Computed values

brannerite-type cadmium metavanadate [#12], substitutional Cl impurity at the O site (Cl$_\text{O}$), site 4i at 0.33 0 0.87, in the growth that favours it most
functional: r2SCAN with HSE06 band edges
remark: further charges may be stable
formation energy for E$_F$ in the middle of the band gap: 0.40 eV

MgCdZn$_2$Se$_4$ [#121], Mg vacancy (VMg), in the growth that favours it most
functional: r2SCAN+rVV10 with HSE06 band edges
remark: further charges may be stable
formation energy for E$_F$ in the middle of the band gap: 1.48 eV

Mg4HgS5 [R3m], Hg on S's site, site 3a at 0 0 0.95, in the growth that favours it most
functional: r2SCAN with HSE06 band edges
remark: further charges may be stable
formation energy for E$_F$ in the middle of the band gap: 1.81 eV

Na3DyCl6 [P21/c], interstitial Cl, in the growth that favours it most
functional: r2SCAN+rVV10 with HSE06 band edges
remark: further charges may be stable
formation energy for E$_F$ in the middle of the band gap: 0.51 eV

BaAu$_2$SnS$_4$ [#20], substitutional Cr impurity at the Sn site (CrSn), in the growth that favours it most
functional: r2SCAN+rVV10 with HSE06 band edges
remark: further charges may be stable
formation energy for E$_F$ in the middle of the band gap: 1.28 eV

orthorhombic perovskite praseodymium indate, substitutional Cl impurity at the O site (ClO), site 4c at 0.45 0.25 0.62, in the growth that favours it most
functional: r2SCAN with HSE06 band edges
formation energy for E$_F$ in the middle of the band gap: 1.69 eV

Mg$_6$ZrO$_8$ [#225], interstitial H (H$_\text{i}$), in the growth that favours it most
functional: r2SCAN with HSE06 band edges
remark: The perfect crystal gains by a distortion that a defect or a carrier set off in another calculation, so it is probably unstable at 0 K, and these numbers are for the undistorted form
formation energy for E$_F$ in the middle of the band gap: 0.57 eV

Cu2B2SeS3 [C2], Mg on Cu's site, in the growth that favours it most
functional: r2SCAN with HSE06 band edges
formation energy for E$_F$ in the middle of the band gap: 1.75 eV

Y$_3$CuSiS$_7$ [#173], Si-on-Cu antisite defect (SiCu), in the growth that favours it most
functional: r2SCAN with HSE06 band edges
remark: further charges may be stable
formation energy for E$_F$ in the middle of the band gap: 1.26 eV

Cd2Sn2SbP3 [C2], Sn vacancy, in the growth that favours it most
functional: r2SCAN+rVV10 with HSE06 band edges
formation energy for E$_F$ in the middle of the band gap: 1.17 eV

LaBi$_3$Te$_6$ [#11], La-on-Bi antisite defect (LaBi), site 2e at 0.96 0.25 0.7, in the growth that favours it most
functional: r2SCAN+rVV10 with HSE06 band edges
formation energy for E$_F$ in the middle of the band gap: 0.18 eV

InGeSe [#166], In vacancy (VIn), in the growth that favours it most
functional: r2SCAN+rVV10 with HSE06 band edges
remark: further charges may be stable
formation energy for E$_F$ in the middle of the band gap: 2.03 eV